Calculations on Mg3Hf3Ir3In2Ga [Imm2] with r2SCAN meta-GGA yield a maximum phonon frequency at Γ (simulation cell) of 322.3 cm-1 and an alloy formation enthalpy from the F-43m parent compounds MgHfIrIn and MgHfIrGa of 2.468 meV per atom. Calculations on SiGeN2O [P1] with DFT (PBEsol) yield a maximum phonon frequency at Γ (simulation cell) of 934.8 cm-1 and an alloy formation enthalpy from the Cc parent compounds Ge2N2O and Si2N2O of -0.135 meV per atom.